Computed values

According to SevenNet-0 (machine-learned potential), monoclinic Ag<sub>2</sub>TeS<sub>3</sub> (#9) has a volume of the unit cell (24 atoms) of 589.6 Å³ and a volume per atom of 24.56 Å³.
At the DFT-r2SCAN level, orthorhombic potassium chromium hydride KCr<sub>2</sub>H<sub>7</sub> (#38) shows a volume of the unit cell (20 atoms) of 215.0 Å³.
At the DFT-r2SCAN level, cubic Sc<sub>3</sub>Os intermetallic (#223) shows a volume of the unit cell of 156.6 Å³, a number of formula units Z of 2 and a volume per atom of 19.57 Å³.
At the DFT-r2SCAN level, cubic Ag<sub>2</sub>O (#224) shows a volume of the unit cell of 107.6 Å³ and a number of formula units Z of 2.
According to DFT-r2SCAN, tetragonal barium strontium telluride BaSrTe<sub>2</sub> (#123) has a volume of the unit cell (4 atoms) of 164.4 Å³.
At the r²SCAN+rVV10 level, trigonal cesium hafnium iodide Cs<sub>2</sub>HfI<sub>6</sub> (#164) shows a volume of the unit cell (9 atoms) of 386.8 Å³.
At the DFT-r2SCAN level, rhombohedral In<sub>3</sub>Ga<sub>4</sub>P<sub>4</sub>As<sub>3</sub> (#160) shows a volume of the unit cell (hexagonal axes) of 994.2 Å³, a number of formula units Z of 3 and a volume per atom of 23.67 Å³.
At the r²SCAN+U level, orthorhombic ZnNiGeO<sub>4</sub> (#63) shows a volume of the unit cell of 302.4 Å³, a number of atoms in the cell of 28 and a volume per atom of 10.80 Å³.
According to DFT-r2SCAN, Fe5Co2Pd (R3m) has a volume of the unit cell (hexagonal axes) of 290.6 Å³ and a number of atoms in the cell of 24.
At the DFT-PBEsol level, orthorhombic CsRbLi<sub>2</sub>Hg<sub>2</sub>S<sub>4</sub> (#35) shows a volume of the unit cell of 518.6 Å³, a number of formula units Z of 2 and a volume per atom of 25.93 Å³.
According to PET-OMat-S (machine-learned potential), orthorhombic Nb<sub>2</sub>Si<sub>2</sub>Ge<sub>3</sub>C (#42) has a volume of the unit cell of 568.0 Å³ and a number of atoms in the cell of 32.
At the SG4 level, tetragonal scheelite BiVO<sub>4</sub> shows a volume of the unit cell of 302.4 Å³ and a number of atoms in the cell of 24.
At the DFT (LDA) level, orthorhombic NaO<sub>2</sub>Cl (#63) shows a volume of the unit cell (16 atoms) of 211.7 Å³.
According to r²SCAN+rVV10, TaRuSb (F-43m) has a volume of the unit cell (12 atoms) of 231.1 Å³.
At the revPBE+D3 level, monoclinic tantalum chloride TaCl<sub>4</sub> (#12) shows a volume of the unit cell of 480.2 Å³ and a number of formula units Z of 4.
According to DFT-PBEsol, rhombohedral Be<sub>3</sub>Zn<sub>2</sub>SeTe<sub>4</sub> (#160) has a volume of the unit cell (hexagonal axes, 30 atoms) of 696.7 Å³ and a volume per atom of 23.22 Å³.
According to DFT-r2SCAN, rhombohedral cesium lanthanum yttrium sulfide Cs<sub>2</sub>LaYS<sub>4</sub> (#166) has a volume of the unit cell (hexagonal axes) of 745.0 Å³ and a number of atoms in the cell of 24.
According to PET-OMat-S (machine-learned potential), orthorhombic barium strontium silicide BaSrSi<sub>4</sub> (#71) has a volume of the unit cell of 292.1 Å³, a number of atoms in the cell of 12 and a volume per atom of 24.34 Å³.
At the r²SCAN+U level, tetragonal RaCuAmO<sub>2</sub>(BO<sub>3</sub>) (#100) shows a volume of the unit cell of 234.5 Å³, a number of atoms in the cell of 18 and a volume per atom of 13.03 Å³.
At the PET-OMat-S (machine-learned potential) level, rock-salt GeS shows a volume of the unit cell of 160.7 Å³, a number of atoms in the cell of 8 and a volume per atom of 20.09 Å³.
At the rSCAN level, rhombohedral titanium tantalum carbide TiTaC<sub>2</sub> (#166) shows a volume of the unit cell (hexagonal axes, Z = 3) of 127.6 Å³.
According to DFT-r2SCAN, trigonal cesium hafnium boride CsHf<sub>12</sub>B<sub>27</sub> (#164) has a volume of the unit cell of 1009 Å³ and a number of atoms in the cell of 80.
According to DFT-r2SCAN, monoclinic lithium scandium zirconium oxide LiScZrO<sub>4</sub> (#13) has a volume of the unit cell (14 atoms) of 171.5 Å³.
At the DFT-HSE06 level, monoclinic bismuth niobium rhenium oxide BiNbReO<sub>6</sub> (#7) shows a volume of the unit cell (Z = 2) of 248.2 Å³.
According to DFT-PBE, monoclinic molybdenum sulfide MoS<sub>2</sub> (#12) has a volume of the unit cell (12 atoms) of 263.4 Å³.
According to DFT-PBEsol, tetragonal sodium lanthanum zirconium oxide NaLaZr<sub>2</sub>O<sub>6</sub> (#123) has a volume of the unit cell (Z = 1) of 136.7 Å³.
At the SevenNet-0 (machine-learned potential) level, tetragonal CoAg<sub>7</sub> intermetallic (#139) shows a volume of the unit cell of 276.9 Å³ and a number of atoms in the cell of 16.
At the PET-OMAD-S (machine-learned potential) level, monoclinic molybdenum carbide Mo<sub>6</sub>C<sub>5</sub> (#12) shows a volume of the unit cell (Z = 2) of 234.6 Å³ and a volume per atom of 10.67 Å³.
At the r²SCAN+rVV10 level, orthorhombic barium strontium oxide BaSr<sub>2</sub>O<sub>3</sub> (#71) shows a volume of the unit cell (Z = 2) of 219.8 Å³ and a volume per atom of 18.32 Å³.
At the DFT-PBEsol level, HfGeTi2O8 (I-4m2) shows a volume of the unit cell (Z = 2) of 276.5 Å³ and a volume per atom of 11.52 Å³.
At the PET-MAD-S 1.6 (machine-learned potential) level, trigonal Al<sub>3</sub>NPSb (#156) shows a volume of the unit cell (Z = 1) of 115.5 Å³ and a volume per atom of 19.25 Å³.
At the r²SCAN+rVV10 level, orthorhombic Zr<sub>3</sub>SeS<sub>5</sub> (#31) shows a volume of the unit cell of 420.1 Å³ and a number of formula units Z of 2.